Th2Zn17 (R-3m) by DFT (r2SCAN) -> 6d orbital population per Th atom (occupied states) 4.2, occupied Th 6d band center relative to the Fermi level -2.50 eV, 5f orbital population per Th atom (occupied states) 0.5, occupied Th 5f band center relative to the Fermi level -1.61 eV, 3d orbital population per Zn atom (occupied states) 10, occupied Zn 3d band center relative to the Fermi level -7.88 eV
defect chalcopyrite ZnGa₂S₄, Sᵢ, optimal growth conditions for forming the defect by r2SCAN with HSE06 band edges -> formation energy at the VBM for charge state -1 6.02 eV, formation energy at the VBM for charge state -2 8.76 eV